DFT results

[r²SCAN+rVV10] C₁₀H₁₂S₃ (No. 12): bandgap pressure coefficient α_P = -39.2 meV/GPa, calculated band gap volume deformation potential = 0.44 eV, calculated rate of change of the minimum vertical gap with the natural logarithm of volume = 0.53 eV, inverse volume compressibility = 11.3 GPa
[r2SCAN] Ag₂O₂Sr (No. 141): bandgap pressure coefficient α_P = -3.8 meV/GPa, calculated band gap volume deformation potential = 0.25 eV, calculated rate of change of the minimum vertical gap with the natural logarithm of volume = 0.25 eV, inverse volume compressibility = 64.8 GPa
[r²SCAN+rVV10] SrSnF4 (P4/nmm): bandgap pressure coefficient α_P = -179 meV/GPa, calculated band gap volume deformation potential = 6.00 eV, calculated rate of change of the minimum vertical gap with the natural logarithm of volume = 2.28 eV, inverse volume compressibility = 33.6 GPa
[r2SCAN] F₁₀RbY₃ (No. 225): bandgap pressure coefficient α_P = 0.2 meV/GPa, calculated band gap volume deformation potential = -0.02 eV, calculated rate of change of the minimum vertical gap with the natural logarithm of volume = -0.02 eV, inverse volume compressibility = 95.8 GPa
[r²SCAN+rVV10] Al₃GaSb₄ (No. 215): bandgap pressure coefficient α_P = 42.9 meV/GPa, calculated band gap volume deformation potential = -2.44 eV, inverse volume compressibility = 57.0 GPa
[r²SCAN+rVV10] C₆H₂K₂N₂O₄ (No. 62): bandgap pressure coefficient α_P = -12.4 meV/GPa, calculated band gap volume deformation potential = 0.35 eV, calculated rate of change of the minimum vertical gap with the natural logarithm of volume = 0.35 eV, inverse volume compressibility = 28.0 GPa
[r2SCAN] KNa₂NiO₂ (No. 139): bandgap pressure coefficient α_P = -9.6 meV/GPa, calculated band gap volume deformation potential = 0.43 eV, calculated rate of change of the minimum vertical gap with the natural logarithm of volume = 0.33 eV, logarithmic volume derivative of the magnetic moment = 0.14, inverse volume compressibility = 45.1 GPa
[r²SCAN+U+rVV10] TiCl3 (P-1): bandgap pressure coefficient α_P = -82.3 meV/GPa, calculated band gap volume deformation potential = 1.40 eV, calculated rate of change of the minimum vertical gap with the natural logarithm of volume = 1.49 eV, logarithmic volume derivative of the magnetic moment = 0.08, inverse volume compressibility = 17.0 GPa
[r²SCAN+U] Sr3FeNb2O9 (P-1): bandgap pressure coefficient α_P = -32.3 meV/GPa, calculated band gap volume deformation potential = 4.74 eV, logarithmic volume derivative of the magnetic moment = -0.09, inverse volume compressibility = 147 GPa
[r2SCAN] Dy₃FeGaS₇ (No. 173) (remark: 4f levels left out; 4f moments left out): bandgap pressure coefficient α_P = -17.4 meV/GPa, calculated band gap volume deformation potential = 1.18 eV, calculated rate of change of the minimum vertical gap with the natural logarithm of volume = 0.38 eV, logarithmic volume derivative of the magnetic moment = 0.16, inverse volume compressibility = 67.6 GPa
[r²SCAN+rVV10] In2GaAlTe4 (C2): bandgap pressure coefficient α_P = -205 meV/GPa, calculated band gap volume deformation potential = 4.62 eV, calculated rate of change of the minimum vertical gap with the natural logarithm of volume = 4.68 eV, inverse volume compressibility = 22.6 GPa
[r2SCAN] BaZn2Si2O7 (Cmcm): bandgap pressure coefficient α_P = 24.7 meV/GPa, calculated band gap volume deformation potential = -2.23 eV, calculated rate of change of the minimum vertical gap with the natural logarithm of volume = -2.88 eV, inverse volume compressibility = 90.2 GPa
[r2SCAN] LaCrSe3 (Pnma): bandgap pressure coefficient α_P = -18.3 meV/GPa, calculated band gap volume deformation potential = 1.37 eV, calculated rate of change of the minimum vertical gap with the natural logarithm of volume = 1.37 eV, logarithmic volume derivative of the magnetic moment = 0.42, inverse volume compressibility = 74.6 GPa
[r²SCAN+U] CaO₄Ti₂ (No. 63): bandgap pressure coefficient α_P = -18.8 meV/GPa, calculated band gap volume deformation potential = 3.32 eV, calculated rate of change of the minimum vertical gap with the natural logarithm of volume = 3.32 eV, logarithmic volume derivative of the magnetic moment = 0.50, inverse volume compressibility = 176 GPa
[r2SCAN] CaWO4 (I41/a): bandgap pressure coefficient α_P = -7.8 meV/GPa, calculated band gap volume deformation potential = 0.65 eV, calculated rate of change of the minimum vertical gap with the natural logarithm of volume = 0.65 eV, inverse volume compressibility = 84.2 GPa; vs experiment: pressure slope of the gap -2.1 meV/GPa (scheelite, direct gap), bulk modulus 78 GPa
[r²SCAN+rVV10] Ba₄HfS₆ (No. 167): bandgap pressure coefficient α_P = -21.6 meV/GPa, calculated band gap volume deformation potential = 1.08 eV, calculated rate of change of the minimum vertical gap with the natural logarithm of volume = 1.26 eV, inverse volume compressibility = 49.8 GPa
[r2SCAN] Ba₂Ga₂O₆Sr (No. 139): bandgap pressure coefficient α_P = 37.9 meV/GPa, calculated band gap volume deformation potential = -4.21 eV, calculated rate of change of the minimum vertical gap with the natural logarithm of volume = -4.26 eV, inverse volume compressibility = 111 GPa
[r2SCAN] Ca₂O₈Se₃ (No. 2): bandgap pressure coefficient α_P = -50.0 meV/GPa, calculated band gap volume deformation potential = 1.81 eV, calculated rate of change of the minimum vertical gap with the natural logarithm of volume = 2.31 eV, inverse volume compressibility = 36.3 GPa
[r2SCAN] Cd₂MgS₃ (No. 44): bandgap pressure coefficient α_P = 50.2 meV/GPa, calculated band gap volume deformation potential = -3.02 eV, calculated rate of change of the minimum vertical gap with the natural logarithm of volume = -3.02 eV, inverse volume compressibility = 60.2 GPa
[r2SCAN] C₂CsN₇O₆ (No. 2): bandgap pressure coefficient α_P = -150 meV/GPa, calculated band gap volume deformation potential = 1.34 eV, calculated rate of change of the minimum vertical gap with the natural logarithm of volume = 1.15 eV, inverse volume compressibility = 8.9 GPa
[r²SCAN+U+rVV10] molysite (Cl₃Fe) (No. 148): bandgap pressure coefficient α_P = -40.6 meV/GPa, calculated band gap volume deformation potential = 0.74 eV, calculated rate of change of the minimum vertical gap with the natural logarithm of volume = 0.67 eV, logarithmic volume derivative of the magnetic moment = 0.04, inverse volume compressibility = 18.2 GPa
[r2SCAN] Al₃Na₇O₈ (No. 2): bandgap pressure coefficient α_P = 63.2 meV/GPa, calculated band gap volume deformation potential = -4.24 eV, calculated rate of change of the minimum vertical gap with the natural logarithm of volume = -4.23 eV, inverse volume compressibility = 67.0 GPa
[r²SCAN+rVV10] Ba₂CaSe₄Sr (No. 10): bandgap pressure coefficient α_P = -45.9 meV/GPa, calculated band gap volume deformation potential = 2.05 eV, calculated rate of change of the minimum vertical gap with the natural logarithm of volume = 2.02 eV, inverse volume compressibility = 44.7 GPa
[r2SCAN] O₄ScTa (No. 15): bandgap pressure coefficient α_P = 0.1 meV/GPa, calculated band gap volume deformation potential = -0.01 eV, calculated rate of change of the minimum vertical gap with the natural logarithm of volume = 0.25 eV, inverse volume compressibility = 163 GPa
[r²SCAN+rVV10] C₇H₉NO (No. 7): bandgap pressure coefficient α_P = 5.1 meV/GPa, calculated band gap volume deformation potential = -0.05 eV, calculated rate of change of the minimum vertical gap with the natural logarithm of volume = -0.25 eV, inverse volume compressibility = 10.6 GPa
[r2SCAN] AgSnAsS4 (Imma): bandgap pressure coefficient α_P = -12.6 meV/GPa, calculated band gap volume deformation potential = 0.86 eV, calculated rate of change of the minimum vertical gap with the natural logarithm of volume = -0.83 eV, inverse volume compressibility = 68.6 GPa
[r²SCAN+rVV10] Ag₂AlScSe₄ (No. 31): bandgap pressure coefficient α_P = -17.3 meV/GPa, calculated band gap volume deformation potential = 0.80 eV, calculated rate of change of the minimum vertical gap with the natural logarithm of volume = 0.80 eV, inverse volume compressibility = 46.6 GPa
[r2SCAN] N₂Zn₃ (No. 206): bandgap pressure coefficient α_P = 22.6 meV/GPa, calculated band gap volume deformation potential = -3.44 eV, calculated rate of change of the minimum vertical gap with the natural logarithm of volume = -3.44 eV, inverse volume compressibility = 152 GPa
[r²SCAN+U] Co₃O₁₆P₄Ti (No. 6): bandgap pressure coefficient α_P = -9.4 meV/GPa, calculated band gap volume deformation potential = 0.60 eV, calculated rate of change of the minimum vertical gap with the natural logarithm of volume = 0.13 eV, logarithmic volume derivative of the magnetic moment = 0.04, inverse volume compressibility = 63.7 GPa
[r2SCAN] LiAgV2O4F4 (P2/c): bandgap pressure coefficient α_P = -39.3 meV/GPa, calculated band gap volume deformation potential = 2.45 eV, calculated rate of change of the minimum vertical gap with the natural logarithm of volume = 2.39 eV, inverse volume compressibility = 62.3 GPa
[r²SCAN+U] CrF₆Sc (No. 225): bandgap pressure coefficient α_P = 22.1 meV/GPa, calculated band gap volume deformation potential = -2.42 eV, calculated rate of change of the minimum vertical gap with the natural logarithm of volume = -2.56 eV, logarithmic volume derivative of the magnetic moment = 0.07, inverse volume compressibility = 109 GPa
[r²SCAN+rVV10] Cl₈K₂Th (No. 12): bandgap pressure coefficient α_P = -139 meV/GPa, calculated band gap volume deformation potential = 1.05 eV, calculated rate of change of the minimum vertical gap with the natural logarithm of volume = 1.05 eV, inverse volume compressibility = 7.6 GPa